{"compound": "CsCdAuS2", "space_group": "Cmme", "method": "RPBE", "calculated E_g [eV]": 2.04, "lab value": "CsCdAuS2 (orthorhombic): band gap 3.06 eV"}
{"compound": "HoCoFeCl7", "space_group": "P6_3mc", "method": "r2SCAN+U+rVV10", "remark": "4f moments left out", "largest atomic magnetic moment [μ_B]": 3.57, "magnetization [T]": 0.00, "energy change from FM to the most stable non-FM ordering [meV per magnetic atom]": -1}
{"compound": "La2RhBi4", "space_group": "P-4m2", "method": "r2SCAN+rVV10", "n(La 5d) per atom summed over filled states": 2.1, "n(La 4f) per atom summed over filled states": 0.2, "centroid of the occupied La 4f PDOS (E_F = 0) [eV]": -1.34, "n(Rh 4d) per atom summed over filled states": 8.4, "centroid of the occupied Rh 4d PDOS (E_F = 0) [eV]": -2.27, "n(Bi 6s) per atom summed over filled states": 1.7}
{"compound": "MoSe2(0001) on a ZnPdF6(0001) substrate", "method": "r2SCAN+rVV10 with HSE06 band edges", "barrier height for holes going from MoSe2 to ZnPdF6 [eV]": 3.48, "barrier height for electrons going from ZnPdF6 to MoSe2 [eV]": 0.977}
{"compound": "Ba2MnTeO6", "space_group": "I4/mmm", "method": "PBEsol+DMFT", "remark": "not the ground state", "calculated E_g [eV]": 2.02}
{"compound": "Rb2PdI2Br4", "space_group": "I4/mmm", "method": "r2SCAN and r2SCAN+rVV10", "high-frequency dielectric constant ε_∞": 9.98, "ionic permittivity": 14.8, "refractive index n": 3.16, "birefringence": 2.260, "R (below E_g)": 0.269, "electronic dipole polarizability [Å³ per formula unit]": 53.8}
{"compound": "Mn3Fe9Co", "space_group": "P1", "method": "r²SCAN", "Mn 3d contribution to N(E_F) in states per eV per Mn atom": 0.60, "Fe 3d contribution to N(E_F) in states per eV per Fe atom": 0.53, "Co 3d contribution to N(E_F) in states per eV per Co atom": 0.27}
{"compound": "As2P", "space_group": "C2/m", "system": "300 K", "method": "r2SCAN+rVV10", "force from third-order IFCs as % of that from second-order IFCs at classical thermal displacements": 14, "four-phonon share of heat-carrying phonon scattering in per cent": 10, "coherences' conductivity κ_C as a percentage of total lattice thermal conductivity": 0.00}
{"compound": "Pd3TeS3Se2", "space_group": "Cm", "method": "HSE06+D3(BJ)", "electronic DOS in a window of about ±0.2 eV centered on the Fermi energy [states/eV per atom]": 0.288}
{"compound": "La2MgPtO6", "space_group": "P21/c", "system": "O vacancy, site 4e at 0.34 0.21 0.04", "method": "HSE", "remark": "further charges may be stable", "transition level ε(2+/1+) measured from the VBM [eV]": 0.28, "transition level ε(2+/1+) measured down from the CBM [eV]": 3.62, "transition level ε(1+/0) measured from the VBM [eV]": 1.09, "transition level ε(1+/0) measured down from the CBM [eV]": 2.80}
{"compound": "Sr2GaTaO6", "space_group": "I4/m", "method": "r²SCAN", "high-frequency dielectric constant ε_∞": 4.17, "ionic permittivity": 22.3, "refractive index n": 2.04, "birefringence": 0.009, "R (below E_g)": 0.117, "electronic dipole polarizability [Å³ per formula unit]": 15.0}
{"compound": "Sc3CrGa3Ge2", "space_group": "P-62m", "method": "r²SCAN", "max. atomic-sphere spin moment m_s [μ_B]": 2.88}
{"compound": "Tm3P2", "space_group": "P-3m1", "method": "r2SCAN+rVV10", "atomic volume [Å^3/atom]": 24.0}
{"compound": "C5H11GdO8", "space_group": "P2_1/m", "method": "r2SCAN+rVV10", "valence-band effective DOS at 300 K [cm^-3]": 6.5e+20, "energy separation to the next valence band of the same spin [eV]": 0.00, "energy distance to the opposite-spin VBM [eV]": 0.11}
{"compound": "rutile SnO2", "space_group": "P4_2/mnm", "system": "fluorine–vacancy complex (F(O)–V(Sn))", "method": "HSE", "remark": "F_O–v_Sn(+2) can rearrange into a lower defect; the host may rearrange around F_O–v_Sn(+2); a lower state of F_O–v_Sn(+2) may be missing; F_O–v_Sn can rearrange into a lower defect", "net spin moment at charge +2 [μ_B]": 3}
{"compound": "LaCoZn", "space_group": "C2/m", "method": "r²SCAN", "rigidity modulus [GPa]": 18.4, "Young's modulus [GPa]": 49.7, "Poisson's ratio": 0.35, "ρ [g cm⁻³]": 7.03, "bulk modulus B [GPa]": 48.0, "universal elastic anisotropy (A_U)": 3.4}
{"compound": "antifluorite Na2Se", "system": "magnesium on the sodium site (Mg(Na)), at the allowed chemical potentials that minimize its formation energy", "method": "r2SCAN+rVV10 with HSE06 band edges", "energy of defect formation with the Fermi level at the gap centre [eV]": -0.62}
{"compound": "TaNb5C3", "space_group": "R3", "method": "r²SCAN", "basal-plane ρ_e-ph at 300 K [uOhm cm]": 22.78, "phonon-limited resistivity along the c axis at 300 K [uOhm cm]": 18.71, "λ_e-ph": 0.207, "mean free path l_e of conduction electrons at 300 K [nm]": 13.48}
{"compound": "CaTiTeO6", "space_group": "P312", "system": "calcium on the titanium site (Ca(Ti))", "method": "r2SCAN with HSE06 band edges", "remark": "further charges may be stable", "ZPL position for electron capture by a center of charge -1 [eV]": 2.05, "relaxation energy for electron capture in charge state -1 [eV]": 1.31, "⟨ħω⟩ (e⁻ capture, initial q = -1) [meV]": 58, "lower limit on the Huang–Rhys factor for electron capture by a center of charge -1": 22.4, "classical CC-diagram barrier to nonradiative electron trapping by a defect of charge -1 [eV]": 0.11, "PL peak position for radiative electron capture by the -1 charge state [eV]": 0.74}
{"compound": "Ni2Ge(001) deposited on InGaSb2(112) [zincblende (110)]", "method": "r2SCAN+rVV10", "shortest interfacial contact distance [Å]": 2.36, "interfacial dipole [eV]": 0.49}
{"compound": "CaMgNiF6", "space_group": "P-31c", "method": "r2SCAN+U", "average net Bader charge per Ca atom [e]": 1.72, "average net Bader charge per Mg atom [e]": 1.79, "average net Bader charge per Ni atom [e]": 1.48, "average net Bader charge per F atom [e]": -0.83}
{"compound": "Ta2NiO4Se2", "space_group": "C2/m", "method": "r2SCAN+rVV10", "ρ [g cm⁻³]": 7.17, "energy above the convex hull of competing phases [meV atom⁻¹]": 77, "cohesive energy E_c [eV/atom]": 6.37, "DOS at the Fermi level [per eV per atom]": 0.15}
{"compound": "Sc3Co2Sn3", "space_group": "Cmcm", "method": "r²SCAN", "atomic volume [Å^3/atom]": 19.5}
{"compound": "LiBaSb", "space_group": "P6_3/mmc", "system": "300 K", "method": "r2SCAN+rVV10", "κ_L along a in a single 100 nm grain [W/(m·K)]": 2.9, "intragrain lattice thermal conductivity along b for a grain size of 100 nm [W/(m·K)]": 2.9, "lattice contribution to the thermal conductivity along c within one grain of size 100 nm [W/(m·K)]": 2.6}